HfZr3C4 (Pm-3m, no. 221) by r²SCAN → unit cell volume 103.4 Å³, number of atoms in the cell 8
K2EuSiSe5 (P21/c) by rev-vdW-DF2 → conventional cell volume (Z = 4) 1005 Å³
Cr2Se2IBr (Pmm2, no. 25) by r²SCAN+rVV10 → unit-cell volume 153.1 Å³, number of formula units Z 1
RbVOF4 (P21/c) by r²SCAN → cell volume (Z = 4) 435.7 Å³
CsRbAgSb (Ama2, no. 40) by r²SCANh → cell volume (Z = 4) 647.3 Å³
CsCl-type TlBr (Pm-3m, no. 221) by PET-MAD (a learned potential that was trained on r²SCAN), at its own relaxed structure and not DFT's → volume of the conventional unit cell (Z = 1) 64.40 Å³, volume per atom 32.20 Å³
V2ReS6 (Cm, no. 8) by r²SCAN+D3(BJ) → cell volume V (Z = 2) 303.1 Å³
Sc5GeSe3S2 (Cm, no. 8) by r²SCAN → unit cell volume 466.2 Å³, number of formula units Z 2
L12-ordered Fe3Pt by revPBE → cell volume 53.36 Å³, number of atoms in the cell 4
beta-CuI (P-3m1, no. 164) by vdW-DF3-opt1 → unit cell volume (4 atoms) 101.6 Å³
Mg4SnGe3N8 (P1) by GGA-PBEsol → unit cell volume 196.9 Å³, number of formula units Z 1, volume per atom 12.31 Å³
Co3Au (Pm-3m, no. 221) by GGA-PBEsol → volume of the unit cell 48.51 Å³, number of formula units Z 1
Ca(O2)Br (C2/m) by r²SCAN → unit cell volume 315.7 Å³, number of formula units Z 4
MgCrF6 (R-3) by GGA-PBEsol (remark: doubtful) → conventional cell volume (hexagonal axes, Z = 3) 303.8 Å³
Na2AgAuSe2 (P-6m2, no. 187) by HSE06 → unit cell volume 138.8 Å³, number of formula units Z 1
SbB3N4 (Cm, no. 8) by r²SCAN+rVV10 → conventional cell volume (Z = 2) 187.5 Å³